Computed values

Ca2FeIr3Ge4 (space group #115)
functional: r2SCAN
Ir–Ge nearest-neighbor distance: 2.47 Å
Fe–Ge nearest-neighbor distance: 2.49 Å
Ca–Ge nearest-neighbor distance: 3.16 Å